Measurements on B2U (P6/mmm) find a formation enthalpy of -164 kJ/mol, or -0.567 eV/atom (hexagonal). Within DFT (LDA), B2U (P6/mmm) is found to have a heat of formation of -0.6 eV per atom. Within DFT-r2SCAN, ordered MgSnP0.5As1.5 (P1) is found to have a calculated VBM–CBM gap of 1.2 eV. Cs2MnO4Sn (Pca21) was studied in r2SCAN+U, where its V/N equals 20 Å³/atom. Cd2Te6Tl3U (C2/m) was studied in r2SCAN+rVV10, where its E_hull equals 48 meV/atom, its cohesive energy equals 3.09 eV per atom, its ρ_calc equals 7.84 g cm⁻³ and its ΔE_f with SOC equals -0.502 eV per atom.